Computed values

Within r²SCAN+rVV10, Sn2CeK3Se6 (C2/m) is found to have an E_hull of 56 meV/atom, an energy of cohesion of 3.75 eV/atom, a DOS(EF) of 0.56 per eV per atom, a bare Sommerfeld coefficient of 15.7 mJ/(mol K²), a calculated density of 4.56 g/cm^3 and a formation energy per atom including spin-orbit coupling of -1.224 eV/atom.
ZrMg6Ca (P-6m2) was studied in r2SCAN meta-GGA, where its E_hull equals 75 meV/atom, its energy of cohesion equals 2.23 eV/atom, its DOS(EF) equals 0.71 per eV per atom, its bare Sommerfeld coefficient equals 13.36 mJ/(mol K²) and its calculated density equals 2.41 g/cm^3.
Within r2SCAN meta-GGA, Al4Au3ScLa2 (P-4m2) is found to have an E_hull of 67 meV/atom, an energy of cohesion of 4.38 eV/atom, a DOS(EF) of 0.65 per eV per atom, a bare Sommerfeld coefficient of 15.3 mJ/(mol K²), a calculated density of 7.83 g/cm^3 and a formation energy per atom including spin-orbit coupling of -0.760 eV/atom.
MnCa2Si2 (C2/m) was studied in r2SCAN meta-GGA, where its E_hull equals 50 meV/atom, its energy of cohesion equals 3.85 eV/atom, its DOS(EF) equals 0.29 per eV per atom, its bare Sommerfeld coefficient equals 3.40 mJ/(mol K²) and its calculated density equals 2.94 g/cm^3.
Within r2SCAN meta-GGA, MgN3O9 (Cc) is found to have an E_hull of 94 meV/atom, an energy of cohesion of 3.80 eV/atom, a DOS(EF) of 0.45 per eV per atom, a bare Sommerfeld coefficient of 13.9 mJ/(mol K²) and a calculated density of 2.00 g/cm^3.
SnPdBa (P213) was studied in r2SCAN meta-GGA, where its E_hull equals 17 meV/atom, its energy of cohesion equals 3.95 eV/atom, its DOS(EF) equals 0.22 per eV per atom, its bare Sommerfeld coefficient equals 1.56 mJ/(mol K²), its calculated density equals 6.57 g/cm^3 and its formation energy per atom including spin-orbit coupling equals -0.812 eV/atom.
Within r2SCAN meta-GGA, MnTa4S8 (P63/mmc) is found to have an E_hull of 0.0 meV/atom, an energy of cohesion of 5.78 eV/atom, a DOS(EF) of 0.36 per eV per atom, a bare Sommerfeld coefficient of 11.0 mJ/(mol K²), a calculated density of 7.08 g/cm^3 and a formation energy per atom including spin-orbit coupling of -1.263 eV/atom.
GaInSc6 (Pm-3) was studied in r2SCAN meta-GGA, where its E_hull equals 98 meV/atom, its energy of cohesion equals 3.97 eV/atom, its DOS(EF) equals 0.91 per eV per atom, its bare Sommerfeld coefficient equals 17.12 mJ/(mol K²) and its calculated density equals 4.27 g/cm^3.
Within r²SCAN+rVV10, MgAg2SbSe4 (I-4) is found to have an E_hull of 123 meV/atom, an energy of cohesion of 3.11 eV/atom, a DOS(EF) of 0.47 per eV per atom, a bare Sommerfeld coefficient of 8.88 mJ/(mol K²), a calculated density of 5.08 g/cm^3 and a formation energy per atom including spin-orbit coupling of -0.385 eV/atom.
Within r2SCAN meta-GGA, Ni4Ta5P4 (I4/m) is found to have an E_hull of 0.0 meV/atom, an energy of cohesion of 6.38 eV/atom, a DOS(EF) of 0.35 per eV per atom, a bare Sommerfeld coefficient of 10.8 mJ/(mol K²), a calculated density of 12.25 g/cm^3 and a formation energy per atom including spin-orbit coupling of -0.842 eV/atom.
GaRh5Sc4 (P4/mmm) was studied in r2SCAN meta-GGA, where its E_hull equals 45 meV/atom, its energy of cohesion equals 5.63 eV/atom, its DOS(EF) equals 0.24 per eV per atom, its bare Sommerfeld coefficient equals 5.7 mJ/(mol K²) and its calculated density equals 7.98 g/cm^3.
Within r2SCAN meta-GGA, In2Ga5Al (P-1) is found to have an E_hull of 96 meV/atom, an energy of cohesion of 2.73 eV/atom, a DOS(EF) of 0.34 per eV per atom, a bare Sommerfeld coefficient of 6.32 mJ/(mol K²) and a calculated density of 6.12 g/cm^3.
Within r2SCAN meta-GGA, BaCa3Mg2 (P4/mmm) is found to have an E_hull of 33 meV/atom, an energy of cohesion of 1.98 eV/atom, a DOS(EF) of 0.88 per eV per atom, a bare Sommerfeld coefficient of 12.42 mJ/(mol K²) and a calculated density of 2.19 g/cm^3.
Within r2SCAN meta-GGA, WMoNiB2 (Imm2) is found to have an E_hull of 0.0 meV/atom, an energy of cohesion of 6.61 eV/atom, a DOS(EF) of 0.32 per eV per atom, a bare Sommerfeld coefficient of 3.75 mJ/(mol K²), a calculated density of 11.7 g/cm^3 and a formation energy per atom including spin-orbit coupling of -0.474 eV/atom.
Within r2SCAN meta-GGA, ScZn11Ga (C2/m) is found to have an E_hull of 26 meV/atom, an energy of cohesion of 1.91 eV/atom, a DOS(EF) of 0.23 per eV per atom, a bare Sommerfeld coefficient of 6.9 mJ/(mol K²) and a calculated density of 7.15 g/cm^3.
Within r²SCAN+rVV10, Mn2YGdCl2 (P3m1) is found to have an E_hull of 66 meV/atom, an energy of cohesion of 4.24 eV/atom, a DOS(EF) of 0.27 per eV per atom, a bare Sommerfeld coefficient of 3.84 mJ/(mol K²) and a calculated density of 5.03 g/cm^3.